First-principles data

formula & space group & system & method & result \\
\hline
Ca₃AgAl₃Sn₂ & P6̄2m & - & PET-OMAD-S (machine-learned potential) & lowest q = 0 optical phonon frequency ν_opt (minus sign if imaginary) 79.30 cm⁻¹ \\
ZrPd2In & Fm-3m & - & optB88-vdW & lowest q = 0 optical phonon frequency ν_opt (minus sign if imaginary) 92.65 cm⁻¹ \\
silver aluminum selenide & P4̄m2 & - & r²SCAN & lowest q = 0 optical phonon frequency ν_opt (minus sign if imaginary) 47.85 cm⁻¹; lattice thermal conductivity at 300 K, averaged over x, y and z 1.757 W/m·K; κ_L perpendicular to c at 300 K 2.072 W/m·K; directionally averaged lattice thermal conductivity at 300 K without isotope scattering 1.766 W/m·K \\
TeAsBr & P3m1 & - & r2SCAN+D3(BJ) & lowest q = 0 optical phonon frequency ν_opt (minus sign if imaginary) 73.55 cm⁻¹; lattice thermal conductivity at 300 K, averaged over x, y and z 3.064 W/m·K; κ_L perpendicular to c at 300 K 4.118 W/m·K; lattice contribution to the c-axis thermal conductivity at 300 K 0.955 W/m·K; directionally averaged lattice thermal conductivity at 300 K without isotope scattering 3.085 W/m·K \\
SrAlF₆ & Fm3̄m & +3.6% biaxial strain in the (001) plane, other dimensions held & r²SCAN & lowest q = 0 optical phonon frequency ν_opt (minus sign if imaginary) 62.28 cm⁻¹ \\
Pd7Ir & Fm-3m & - & HISS & lowest q = 0 optical phonon frequency ν_opt (minus sign if imaginary) 94.26 cm⁻¹ \\
BaCaTi2O6 & Pmm2 & - & HSE & lowest q = 0 optical phonon frequency ν_opt (minus sign if imaginary) -48.26 cm⁻¹ \\
In₄As₂NP & Cm & +1% uniaxial strain along [001] & GGA-PBEsol & lowest q = 0 optical phonon frequency ν_opt (minus sign if imaginary) 32.21 cm⁻¹ \\